First-principles data

Within r²SCAN, Cs7Au5H2 (space group Immm) is found to have an average interband dielectric loss factor ε″ over the 800–2500 nm band of 5.8.

Within r²SCAN, Mg2Ru5SiP2 (space group P4/mbm) is found to have an average interband dielectric loss factor ε″ over the 800–2500 nm band of 20.

Within r2SCAN+rVV10, the barium gold telluride Ba₂AuTe₃ (space group Cmcm) is found to have an average interband dielectric loss factor ε″ over the 800–2500 nm band of 11.

Pd₃AuZn₄ intermetallic (space group P4/mmm) was studied in r²SCAN, where its average interband dielectric loss factor ε″ over the 800–2500 nm band equals 27.

Mg₄Pt₂GeSi (space group P6̄m2) was studied in r²SCAN, where its average interband dielectric loss factor ε″ over the 800–2500 nm band equals 12.

Within r²SCAN, Ti₆GeN (space group R3̄m) is found to have an average interband dielectric loss factor ε″ over the 800–2500 nm band of 31.

Ti₅BSb₃ (space group P6₃/mcm) was studied in r²SCAN, where its average interband dielectric loss factor ε″ over the 800–2500 nm band equals 39.

Y5Se5S2 (space group C2/m) was studied in r2SCAN+rVV10, where its average interband dielectric loss factor ε″ over the 800–2500 nm band equals 3.7.